Calculated properties

Formula  Space group  Functional  Result
EuB2O4Cl  P-1  DFT-r2SCAN  magnetisation μ_0M 0.67 T
tetragonal Co5 Mn2 Ti1  I4/mmm  DFT-r2SCAN  magnetisation μ_0M 1.68 T; spin polarization at the Fermi level -5 %